Simulation summary

According to r2SCAN meta-GGA, Sc2S3 [#167] has a magnetic moment per formula unit of 0.00 μB. At the r2SCANh level, Ba24TlN8F23 [#8] (remark: the magnetic order is undecided) shows a net magnetic moment of 2.00 μB/formula unit. At the r2SCAN meta-GGA level, Pt2Li7As3 [#156] shows a magnetic moment of 0.00 μB per formula unit. At the LAK level, Co4Pd3Ni [Amm2] (remark: another spin order may be lower) shows a magnetic moment per formula unit of 9.48 μB. According to r2SCAN+U, MnSr2SbO6 [#12] has a total magnetic moment of 4.0 μB per formula unit. According to r2SCAN+rVV10, calcium-ferrite-type Co2CaO4 has a total magnetic moment of 0.00 μB per formula unit. At the r2SCAN meta-GGA level, Ba2Te7O16 [#1] shows a magnetic moment of 0.00 μB/formula unit. According to r2SCAN+rVV10, β-NaFeO2-type ZnGeN2 has a magnetic moment per formula unit of 0.00 μB. According to DFT (PBEsol), KOsF6 [R-3m] (remark: another spin order may be lower) has a net magnetic moment per formula unit of 3.00 μB. At the r2SCAN meta-GGA level, Ag3SbO4 [#20] shows a total spin moment of 0.00 μB/formula unit. According to DFT (PBEsol), LaMoO4 [I41/a] has a net moment per formula unit of 1.00 μB. At the r2SCAN+rVV10 level, PtSe4 [#14] shows a net magnetic moment of 0.00 μB per formula unit. According to r2SCAN+U, Sn2FeF6 [#1] (remark: the magnetic order is undecided) has a magnetic moment of 0.00 μB/formula unit. According to r2SCAN meta-GGA, ZnMg2S3 [#9] has a net magnetic moment per formula unit of 0.00 μB. At the r2SCAN+rVV10 level, pyrite-type MnTe2 (remark: in its own antiferromagnetic order) shows a magnetic moment of 0.00 μB/formula unit. At the r2SCAN meta-GGA level, Yb2Ni12P7 [P-6] shows a total spin moment of 0.00 μB/formula unit. At the PBE+U level, Sn2FeMn3O8 [#12] (remark: another spin order may be lower) shows a net moment per formula unit of 0.99 μB. According to r2SCAN meta-GGA, GaPt5Mn2 [#65] has a total magnetic moment of 9.24 μB/formula unit. At the r2SCAN meta-GGA level, FeCo2Si [#221] (remark: another spin order may be lower) shows a magnetic moment per formula unit of 5.64 μB. At the r2SCAN meta-GGA level, Mg3Li5GeN5 [#1] shows a total magnetic moment per formula unit of 0.00 μB. At the r2SCAN+U level, Mo3Sr2O8 [#186] shows a magnetic moment per formula unit of 0.00 μB. According to optB86b-vdW, CoB [Pnma] has a net moment of 0.00 μB per formula unit. At the optB88-vdW level, VMoSe3Te [P3m1] shows a net magnetic moment of 0.87 μB/formula unit. According to r2SCAN meta-GGA, PbLi3 [#225] has a net magnetic moment of 0.00 μB/formula unit. According to r2SCAN+U, FeCoSiO4 [#74] has a total spin moment of 7.0 μB/formula unit. According to r2SCAN meta-GGA, ZrTe3O8 [#206] has a magnetic moment of 0.00 μB/formula unit. At the HSE06 hybrid DFT level, KBiO2 [C2/c] shows a magnetic moment per formula unit of 0.00 μB. According to r2SCAN+rVV10, BaV4Sb2O16 [P-3] has a total spin moment of 0.00 μB/formula unit. At the PBEsol+SOC level, CrMo2NbN2 [#99] (remark: another spin order may be lower) shows a magnetic moment per formula unit of 1.75 μB. According to optB88-vdW, Mo2Nb2Se5Te3 [#156] (remark: another spin order may be lower) has a magnetic moment of 0.63 μB per formula unit. At the r2SCAN+rVV10 level, Pb3SrK8Cl16 [#12] shows a net moment of 0.00 μB per formula unit. At the r2SCAN+D4 level, Sc2C3N6 [#12] shows a net magnetic moment of 0.00 μB/formula unit.